crystal	space group	method	result
hexagonal PbCdS2	P-6m2, #187	LDA	volume of the conventional unit cell (8 atoms) 226.7 Å³
orthorhombic Ga2Al2As3Sb	Cmm2, #35	PET-MAD-S 1.6 (machine-learned potential)	volume of the conventional unit cell 390.1 Å³; number of formula units Z 2
tetragonal LiBa4CuC2O10	I-42m, #121	PBEsol	volume of the conventional unit cell (36 atoms) 493.9 Å³
monoclinic AuSbPo	C2/c, #15	r²SCAN+rVV10	volume of the conventional unit cell 678.5 Å³; number of formula units Z 8; volume per atom 28.27 Å³
monoclinic Ga4PN3	Cm, #8	PET-OMAD-S (machine-learned potential)	volume of the conventional unit cell 213.6 Å³; number of formula units Z 2
tetragonal Ni3Ge	I4/mmm, #139	r²SCAN	volume of the conventional unit cell 88.32 Å³; number of formula units Z 2; volume per atom 11.04 Å³
CuNi9O10	P-1	r²SCAN+U+rVV10	volume of the conventional unit cell 181.8 Å³; number of formula units Z 1
ZnPd2Al4	Cmmm	PBEsol	volume of the conventional unit cell (14 atoms) 215.9 Å³; volume per atom 15.42 Å³
orthorhombic Ag2GeS3	Cmc21, #36	HSE06+D3	volume of the conventional unit cell 517.0 Å³; number of formula units Z 4
orthorhombic Zr2O3	Pnma, #62	PBE	volume of the conventional unit cell (Z = 4) 227.0 Å³
orthorhombic AgAuSn8	C222, #21	r²SCAN	volume of the conventional unit cell (20 atoms) 512.7 Å³
tetragonal Na2Tl2SiO4	I-42m, #121	r²SCAN	volume of the conventional unit cell 337.7 Å³; number of atoms in the cell 18
zinc-blende AlP	-	HSEsol	volume of the conventional unit cell (8 atoms) 162.2 Å³; volume per atom 20.28 Å³
rhombohedral Y6SbO12	R-3, #148	r²SCAN	volume of the conventional unit cell (hexagonal axes, Z = 3) 773.7 Å³
V3Al	Pm-3n	HSE06	volume of the conventional unit cell 108.2 Å³; number of atoms in the cell 8
tetragonal BaIrAl6	P4/mmm, #123	r²SCAN	volume of the conventional unit cell (Z = 1) 164.2 Å³; volume per atom 20.53 Å³